wurtz-kesterite Ag₂CdS₄Sn
functional: r2SCAN+rVV10
calculated band gap: 0.89 eV

rock-salt SbSn in No. 225
functional: r2SCAN+rVV10
interband ε2 (3 eV): 5.6
interband ε2 (5 eV): 2.7

La3BeSbS7 in P63
functional: r²SCAN
rms displacement at 298 K (La, c): 0.114 Å
rms displacement at 298 K (La, perpendicular to c): 0.099 Å
rms displacement at 298 K (Be, c): 0.106 Å
rms displacement at 298 K (Be, perpendicular to c): 0.110 Å
rms displacement at 298 K (Sb, c): 0.103 Å
rms displacement at 298 K (Sb, perpendicular to c): 0.101 Å

Cu₂LuO₄ in No. 88
functional: BEEF-vdW
density of states within about 0.4 eV of the Fermi level: 0.363 states/eV per atom
spin polarisation near the Fermi level: 37.81 %
largest spin moment on one atom: 0.254 μB

Al₂O₃ in No. 60, aluminum interstitial
functional: r2SCAN with HSE06 band edges
remark: further charges may be stable
zero phonon line (hole capture at charge +2): 4.77 eV
relaxation energy (hole capture at charge +2): 2.10 eV
mean phonon energy (hole capture at charge +2): 67 meV
lower bound on the Huang Rhys factor (hole capture at charge +2): 31.2
classical barrier to nonradiative capture (hole capture at charge +2): 0.85 eV
emission peak if radiative (hole capture at charge +2): 2.67 eV

Ga₂AsSb(001)/Dy interface
functional: r2SCAN with HSE06 band edges
remark: this method failed a lab check: a barrier's change between two contacts on one III–V crystal; this method failed a lab check: a barrier's change between two nitrides or other such compounds on Si or Ge; 4f levels left out
electron barrier: -0.24 eV
hole barrier: 0.65 eV

ordered SnAs₀.₈P₀.₂ in No. 139
functional: r²SCAN
colour CIELAB (L*): 89
colour CIELAB (a*): -2
colour CIELAB (b*): 1
colour CIELAB (C*): 2

(1 1 0) Al₂NNb₃ surface in No. 213
functional: r²SCAN
work function: 4.08 eV

zinc-blende AsB, chromium hopping between interstitial positions, neutral
functional: RPA+ on HSE06's orbitals
remark: At the highest saddle the closed shell isn't the lowest electronic state; If the spin changes on the way, to 4 unpaired electrons, the barrier in r2SCAN could be as low as 1.86 eV; If the spin changes on the way, to 4 unpaired electrons, the barrier in HSE06 could be as low as 1.51 eV; If the spin changes on the way, to 2 unpaired electrons, the barrier in r2SCAN in the smaller cell could be as low as 2.58 eV; HSE06's own value at that k-point differs by 0.35 eV from that with the cell's usual sampling, so the defect's levels disperse or its state differs; this method missed its lab check
migration barrier (in all three dimensions): 3.47 eV

antimony-tellurium-selenium glass (36 at.% Sb, 31 at.% Te and 33 at.% Se)
functional: r2SCAN+rVV10
remark: a learned potential made the glass; this method failed its lab check; its conductivities tend to be low
Allen-Feldman thermal conductivity (600 K): 0.167 W/(m K)

RhRu₅ in No. 38
functional: r²SCAN
unscreened plasma energy of free electrons: 7.08 eV
least unscreened plasma energy over polarisations: 5.97 eV
lowest plasmon: 10.56 eV
plasmonic quality −ε1/ε2 at 633 nm: 0.01
sunlight absorbed by an opaque piece: 26 %
daylight through a 10 nm film: 6 %

CsFe2S3 in Cmcm, at 300 K
functional: r2SCAN+rVV10
median speed (heat carriers along the best direction): 2.2 km/s
median lifetime (heat carriers along the best direction): 4.4 ps

MgZr6Zn in P4/mmm
functional: r²SCAN
permittivity at 633 nm (ε1): -7.1
permittivity at 633 nm (ε2): 21

zinc-blende CdTe, complex of a gallium dopant on a cadmium site and a gallium dopant on a cadmium site
functional: HSE06
binding energy (positive if they attract) (Fermi level at the valence band's top): -0.33 eV
binding energy (positive if they attract) (Fermi level at mid-gap): -0.33 eV
binding energy (positive if they attract) (Fermi level at the conduction band's bottom): 0.03 eV
binding energy (positive if they attract) (between neutral defects): 0.03 eV

amorphous Hf60La40 oxynitride with 17% N
functional: r2SCAN+rVV10
remark: a learned potential made the glass
density: 8.24 g/cm³

HfSnSSe3 in P3m1
functional: rev-vdW-DF2
hole mass (harmonic mean over directions): 0.279 m_e
shear modulus (Hill average): 20.93 GPa
Young's modulus (Hill average): 51.51 GPa
elastic constant C11: 113.5 GPa
elastic constant C12: 26.02 GPa

Cu₃HoO₈Pb₂Sr₂ in No. 123
functional: r²SCAN
nearest neighbours (Cu–O): 1.84 Å
nearest neighbours (Pb–O): 2.16 Å
nearest neighbours (Ho–O): 2.38 Å
nearest neighbours (Sr–O): 2.58 Å

ordered Mg₂.₅Cd₂.₅Y in No. 51, (2,2) superlattice
functional: vdW-DF-cx
remark: doubtful: it includes the strain energy of another functional's geometry
formation energy: -0.16 eV/atom

CCsN₂Rb in No. 8
functional: r2SCAN shifted to the HSE06 gap
refractive index at 589 nm (along b): 1.64
refractive index at 589 nm (at 27° from a): 1.66
refractive index at 589 nm (at 45° from c): 2.04

beta-N₄Si₃, interstitial tantalum atom
functional: DD-RSH-CAM
transition level above valence band (+4/+3): 0.16 eV
transition level below conduction band (+4/+3): 6.75 eV
transition level above valence band (+3/+2): 1.24 eV
transition level below conduction band (+3/+2): 5.68 eV
transition level above valence band (+2/+1): 3.88 eV
transition level below conduction band (+2/+1): 3.04 eV

AlCa₂Rh in No. 160
functional: r2SCAN+rVV10
colour CIELAB (L*): 77
colour CIELAB (a*): 0.00
colour CIELAB (b*): -2
colour CIELAB (C*): 2

Au₂CsK₂P₂Rb in No. 6
functional: HSE06
calculated band gap: 1.44 eV

monoclinic S₃Ta, start: PBEsol
functional: G₀W₀@PBEsol
quasiparticle weight Z at the Fermi level by G0W0 from PBEsol: 0.662
narrowing of the bands at the Fermi level by G0W0 from PBEsol: -22 %
occupied bandwidth by G0W0 from PBEsol: 7.89 eV

SbZr₃ in No. 221, cell parameters taken from Ti₃Sb
functional: HISS
calculated band gap: 0.00 eV

NbMnFe4 in F-43m
functional: GGA-PBEsol
current weighted mean free path at 300 K: 6.4 nm
currents spin polarisation towards the majority: 42 %

amorphous La2Hf2O7, interstitial O, mean over sites
functional: HSE06
remark: this method missed its lab check; a learned potential made the glass; only 1 of 6 sites gave a value
vertical level above valence band (charge -1 to 0): -0.13 eV
vertical level below conduction band (charge -1 to 0): 5.53 eV

La₃Ni₃Sn in No. 176
functional: r²SCAN
quadrupole coupling size (Ni): 11.3 MHz
highest NQR line (Ni): 6.08 MHz
field gradient Vzz (Sn): 16.7 ×10²¹ V/m²
field gradient's asymmetry (Sn): 0.00

ordered ScMg₀.₅Zn₂.₅ in No. 38
functional: r²SCAN
bulk modulus: 78 GPa

K2LaUTe4 in P2/m
functional: r2SCAN+rVV10
effective density of valence states at 300 K: 1.5e+20 per cm³
distance to the next valence band of its spin: 0.04 eV
distance to the valence top of the other spin: 1.49 eV

ilmenite-type O₃TiZn in No. 148, nitrogen dopant on an oxygen site
functional: r2SCAN with HSE06 band edges
remark: further charges may be stable
zero phonon line (electron capture at charge 0): 2.95 eV
relaxation energy (electron capture at charge 0): 1.02 eV
mean phonon energy (electron capture at charge 0): 62 meV
lower bound on the Huang Rhys factor (electron capture at charge 0): 16.6
classical barrier to nonradiative capture (electron capture at charge 0): 0.91 eV
emission peak if radiative (electron capture at charge 0): 1.93 eV

Na5Hf2F13 in C2/m
functional: r²SCAN
electron Frohlich coupling: 4.89
electron polaron binding: 239 meV
electron polaron mass: 2.4 m_e
mean longitudinal polar phonon: 45 meV

S₃Sr₂Zn in No. 62, nitrogen dopant on a sulfur site, 4c (0.01, 0.25, 0.4)
functional: r2SCAN with HSE06 band edges
zero phonon line (electron capture at charge 0): 2.06 eV
relaxation energy (electron capture at charge 0): 0.76 eV
mean phonon energy (electron capture at charge 0): 25 meV
lower bound on the Huang Rhys factor (electron capture at charge 0): 30.0
classical barrier to nonradiative capture (electron capture at charge 0): 0.56 eV
emission peak if radiative (electron capture at charge 0): 1.30 eV